ZrNbO₄ (P4̄2₁m) was studied in r2SCAN+DMFT at 600 K, where its spectral weight on magnetic ions normalised to the total at the poorer edge of the DMFT energy gap, assigned 0 if there is no gap or a broad band sets it equals 0.00 %.

FeCo₃ (P4/nmm) was studied in r2SCAN+SOC, where its magnetic anisotropy energy (MAE) equals -0.029 meV per magnetic atom and its spin magnetization μ₀M equals 2.22 T.